Computed values

r2SCAN+rVV10 with HSE06 band edges predicts that the YPt2 (110) (Fd-3m)/ZnS (110) (F-43m) contact (remark: this method failed a lab check: a barrier's change between two metals on one substrate) has a Schottky barrier Φn of 1.46 eV and a Schottky barrier Φp of 1.95 eV.